First-principles data

compound, symmetry, functional, N(EF) including spin-orbit coupling [per eV per atom]
Ta5Ge3B, P63/mcm, DFT (r2SCAN), 0.43